Calculated properties

Within LDA, CoCuP in F-43m is found to have a density of states within about 0.2 eV of the Fermi level of 0.760 states/eV per atom and a mean Fermi velocity of 4.706 10⁵ m/s.
Lu3GaSe2 in Immm was studied in r2SCAN, where its absorption of a small sphere in water (400 to 700 nm) equals 18 μm²/μm³ and its absorption of a small sphere in water (700 to 1350 nm) equals 8.0 μm²/μm³.
Zr6CuZn5 in Immm was studied in r2SCAN, where its states at the Fermi level per eV per atom of its element (Zr 4d) equals 0.85, its states at the Fermi level per eV per atom of its element (Cu 3d) equals 0.22 and its states at the Fermi level per eV per atom of its element (Zn 3d) equals 0.009.
Within r2SCAN, Nb4GeC3 in P6_3/mmc is found to have a colour CIELAB (L*) of 81, a colour CIELAB (a*) of -1, a colour CIELAB (b*) of 4 and a colour CIELAB (C*) of 4.
Within r2SCAN, Y3IrCu2Al3 in P-62m is found to have a states at the Fermi level of 0.91 per eV per atom.
Ba2Ca2InGa3Al4 in I4mm was studied in PBEsol, where its lowest optical phonon at the zone centre (negative if imaginary) equals 64.36 cm⁻¹.
Within r2SCAN, Y2RhAu3Ga4 in P-4m2 is found to have an interband ε2 (3 eV) of 14 and an interband ε2 (5 eV) of 6.0.
Within r2SCAN+rVV10, Ba3Sr3As2P4 in P-62m is found to have an electron density of states mass of 0.42 m_e, an effective density of conduction states at 300 K of 6.8e+18 per cm³, a distance to the next conduction band of 0.46 eV, a hole mass of 0.92 m_e, a hole density of states mass of 1.5 m_e and an effective density of valence states at 300 K of 4.6e+19 per cm³.